compound	space group	theory	result
AlGa2InSb4	R3m	DFT (PBEsol)	unit cell volume (hexagonal axes) 1450 Å³; number of atoms in the cell 48
Hf3NNi	Cmcm	r2SCAN meta-GGA	unit cell volume 309.4 Å³; number of atoms in the cell 20
O6PdV2Zn	P2/m	r2SCAN+U	volume of the unit cell (20 atoms) 222.2 Å³
Pb2SnTi3O9	P4/mmm	r2SCAN meta-GGA	volume of the unit cell (Z = 1) 182.5 Å³
N4SU3	R-3m	r2SCAN meta-GGA	unit cell volume (hexagonal axes, Z = 3) 364.3 Å³
potassium stannate (K2SnO3)	Cmc21	r2SCAN meta-GGA	unit cell volume (Z = 4) 420.0 Å³
F6HoKNaRb	P42/mmc	DFT (PBEsol)	unit cell volume (Z = 2) 344.5 Å³
AgMg5	I4/mcm	DFT (PBEsol)	unit cell volume 533.5 Å³; number of formula units Z 4
BiIn2Ni5	I4/mmm	PET-OMat-S (machine-learned potential)	cell volume V (16 atoms) 240.0 Å³
CsLuS2	R-3m	OFR2	volume of the unit cell (hexagonal axes) 322.8 Å³; number of atoms in the cell 12
NiAg2Sn2	P-6m2	HSE12	unit cell volume 94.79 Å³; number of atoms in the cell 5; volume per atom 18.96 Å³
BaGe2Pd2	I4/mmm	DFT (PBE)	cell volume (10 atoms) 224.9 Å³
SnTe4Zr	P-3m1	PBE+D3(BJ)	unit cell volume 179.3 Å³; number of atoms in the cell 6; volume per atom 29.89 Å³
FeNi9Pt2	Cmmm	EAM (force field)	volume of the unit cell (Z = 2) 269.5 Å³
tellurium (Te)	C2	HSE06+D3(BJ)	volume of the conventional unit cell 188.2 Å³; number of atoms in the cell 6
Bi2ClKO3	P6mm	r2SCAN+rVV10	unit cell volume (Z = 1) 182.3 Å³